DFT results

r2SCAN meta-GGA run on Ca4Ta6O19 [I23, #197] finished: E_coh (SOC) = 6.89 eV per atom